We ran DFT (r2SCAN) on Pt2NiAgCo8 (P2/m) (remark: another spin order may be lower) and found that its magnetic moment is 16.77 μB per formula unit. When Th4Fe4AlSi3 (P4mm) is calculated with DFT (r2SCAN), the magnetic moment is 0.00 μB per formula unit.